Simulation summary

Ba2Pd2Al (No. 166) / r2SCAN+rVV10 (remark: elastically unstable) / elastic constant C11: 64.3 GPa / elastic constant C12: 22.4 GPa / elastic constant C13: 5.7 GPa / elastic constant C33: 33.7 GPa / elastic constant C44: -2.0 GPa / elastic constant C14: 0.5 GPa
ScZrN (No. 187) / DFT (r2SCAN) / elastic constant C11: 291 GPa / elastic constant C12: 82.1 GPa / elastic constant C13: 41.5 GPa / elastic constant C33: 226 GPa / elastic constant C44: 34.5 GPa
tungsten diarsenide (No. 12) / DFT (r2SCAN) / elastic constant C44: 99.3 GPa / elastic constant C55: 94.3 GPa / elastic constant C66: 94.8 GPa / elastic constant C15: -14.7 GPa / elastic constant C25: 0.7 GPa / elastic constant C35: 16.3 GPa
Ca3Ni2P3 (No. 63) / DFT (r2SCAN) / elastic constant C11: 179 GPa / elastic constant C12: 41.1 GPa / elastic constant C13: 40.3 GPa / elastic constant C22: 137 GPa / elastic constant C23: 47.0 GPa / elastic constant C33: 146 GPa